## skutterudite Ge₃Ir₂S₃
DFT (r2SCAN) results
single-crystal elastic constant C11: 246 GPa
single-crystal elastic constant C12: 73.7 GPa
single-crystal elastic constant C13: 79.6 GPa
single-crystal elastic constant C33: 249 GPa
single-crystal elastic constant C44: 91.4 GPa
single-crystal elastic constant C14: 7.0 GPa

## Ca2BiAlO6 in P21/c
DFT (r2SCAN) results
single-crystal elastic constant C46: 8.8 GPa

## Fe6IrPt in P4/mmm
DFT (r2SCAN) results
single-crystal elastic constant C11: 269 GPa
single-crystal elastic constant C12: 167 GPa
single-crystal elastic constant C13: 186 GPa
single-crystal elastic constant C33: 251 GPa
single-crystal elastic constant C44: 126 GPa
single-crystal elastic constant C66: 124 GPa

## Sc₆Mg₅Zn in Cmmm
DFT (r2SCAN) results
single-crystal elastic constant C44: 61.1 GPa
single-crystal elastic constant C55: 60.6 GPa
single-crystal elastic constant C66: 13.5 GPa

## MnCr₂TiSe₆ in R3
DFT (r2SCAN) results
single-crystal elastic constant C15: -0.1 GPa

## Hf₂V₃Ir in R3̄m
DFT (r2SCAN) results
single-crystal elastic constant C11: 291 GPa
single-crystal elastic constant C12: 132 GPa
single-crystal elastic constant C13: 151 GPa
single-crystal elastic constant C33: 336 GPa
single-crystal elastic constant C44: 98.6 GPa
single-crystal elastic constant C14: 14.3 GPa

## Sr₂NbMoO₆ in C2/m
r2SCAN+U results
single-crystal elastic constant C11: 291 GPa
single-crystal elastic constant C12: 90.1 GPa
single-crystal elastic constant C13: 126 GPa
single-crystal elastic constant C22: 277 GPa
single-crystal elastic constant C23: 129 GPa
single-crystal elastic constant C33: 273 GPa

## LaBiO₂S in P2₁/m
DFT (r2SCAN) results
single-crystal elastic constant C11: 101 GPa
single-crystal elastic constant C12: 50.9 GPa
single-crystal elastic constant C13: 47.8 GPa
single-crystal elastic constant C22: 136 GPa
single-crystal elastic constant C23: 53.6 GPa
single-crystal elastic constant C33: 135 GPa

## Sc4Ru2CuSn in R-3m
DFT (r2SCAN) results
single-crystal elastic constant C11: 183 GPa
single-crystal elastic constant C12: 96.5 GPa
single-crystal elastic constant C13: 84.2 GPa
single-crystal elastic constant C33: 186 GPa
single-crystal elastic constant C44: 32.7 GPa
single-crystal elastic constant C14: -13.0 GPa

## kermesite (antimony oxysulfide) in P1̄
r2SCAN+rVV10 results
single-crystal elastic constant C45: -10.4 GPa
single-crystal elastic constant C46: 4.0 GPa
single-crystal elastic constant C56: -3.7 GPa

## SrSi(BO₃)₂ in R3̄
DFT (r2SCAN) results
single-crystal elastic constant C11: 365 GPa
single-crystal elastic constant C12: 86.6 GPa
single-crystal elastic constant C13: 88.5 GPa
single-crystal elastic constant C33: 146 GPa
single-crystal elastic constant C44: 44.9 GPa
single-crystal elastic constant C14: 17.4 GPa

## ZnSc₂S₄ in Pnma
DFT (r2SCAN) results
single-crystal elastic constant C44: 38.7 GPa
single-crystal elastic constant C55: 39.3 GPa
single-crystal elastic constant C66: 36.1 GPa

## La₈PSe₄S₃ in R3̄m
r2SCAN+rVV10 results
single-crystal elastic constant C11: 132 GPa
single-crystal elastic constant C12: 42.8 GPa
single-crystal elastic constant C13: 61.8 GPa
single-crystal elastic constant C33: 113 GPa
single-crystal elastic constant C44: 64.1 GPa
single-crystal elastic constant C14: -28.2 GPa

## K₃ScSb₂ in Ibam
r2SCAN+rVV10 results
single-crystal elastic constant C11: 19.0 GPa
single-crystal elastic constant C12: 12.9 GPa
single-crystal elastic constant C13: 7.6 GPa
single-crystal elastic constant C22: 28.2 GPa
single-crystal elastic constant C23: 14.3 GPa
single-crystal elastic constant C33: 36.9 GPa

## Sm(NH₂SO₃)₃·H₂O in P1̄
r2SCAN+rVV10 results
single-crystal elastic constant C44: 14.1 GPa
single-crystal elastic constant C55: 24.0 GPa
single-crystal elastic constant C66: 14.2 GPa
single-crystal elastic constant C14: 0.8 GPa
single-crystal elastic constant C15: -5.2 GPa
single-crystal elastic constant C16: -4.6 GPa

## CaCoP4O12 in C2/c
r2SCAN+U results
single-crystal elastic constant C44: 54.6 GPa
single-crystal elastic constant C55: 31.2 GPa
single-crystal elastic constant C66: 28.9 GPa
single-crystal elastic constant C15: 8.8 GPa
single-crystal elastic constant C25: -8.1 GPa
single-crystal elastic constant C35: -6.9 GPa

## Th(SO₄)(OH)₂ in Pnma
DFT (r2SCAN) results
single-crystal elastic constant C44: 41.7 GPa
single-crystal elastic constant C55: 36.0 GPa
single-crystal elastic constant C66: 21.1 GPa

## YMg₃Al₈ in P3m1
DFT (r2SCAN) results
single-crystal elastic constant C11: 116 GPa
single-crystal elastic constant C12: 50.8 GPa
single-crystal elastic constant C13: 50.6 GPa
single-crystal elastic constant C33: 121 GPa
single-crystal elastic constant C44: 34.8 GPa
single-crystal elastic constant C14: 4.2 GPa

## Cu₄O(PO₄)₂ in P1̄
DFT (r2SCAN) results
single-crystal elastic constant C45: 0.9 GPa
single-crystal elastic constant C46: -1.3 GPa
single-crystal elastic constant C56: -5.0 GPa

## Ca(NH₂SO₃)₂·4H₂O in C2/c
r2SCAN+rVV10 results
single-crystal elastic constant C11: 73.5 GPa
single-crystal elastic constant C12: 34.0 GPa
single-crystal elastic constant C13: 22.8 GPa
single-crystal elastic constant C22: 63.9 GPa
single-crystal elastic constant C23: 18.2 GPa
single-crystal elastic constant C33: 37.4 GPa

## Nb₃ICl₇ in P3m1
r2SCAN+rVV10 results
single-crystal elastic constant C11: 99.7 GPa
single-crystal elastic constant C12: 25.5 GPa
single-crystal elastic constant C13: 3.0 GPa
single-crystal elastic constant C33: 21.1 GPa
single-crystal elastic constant C44: 3.2 GPa
single-crystal elastic constant C14: -0.2 GPa

## NaLiTe in Pnma
r2SCAN+rVV10 results
single-crystal elastic constant C11: 51.2 GPa
single-crystal elastic constant C12: 14.6 GPa
single-crystal elastic constant C13: 12.5 GPa
single-crystal elastic constant C22: 55.1 GPa
single-crystal elastic constant C23: 20.6 GPa
single-crystal elastic constant C33: 42.4 GPa

## Sr2MgGa2 in C2/m
DFT (r2SCAN) results
single-crystal elastic constant C44: 24.6 GPa
single-crystal elastic constant C55: 16.7 GPa
single-crystal elastic constant C66: 26.8 GPa
single-crystal elastic constant C15: -7.7 GPa
single-crystal elastic constant C25: 6.3 GPa
single-crystal elastic constant C35: -5.7 GPa

## Li4As2O7 in P-1
DFT (r2SCAN) results
single-crystal elastic constant C24: 14.2 GPa
single-crystal elastic constant C25: -0.2 GPa
single-crystal elastic constant C26: -1.7 GPa
single-crystal elastic constant C34: -8.8 GPa
single-crystal elastic constant C35: -3.9 GPa
single-crystal elastic constant C36: -5.0 GPa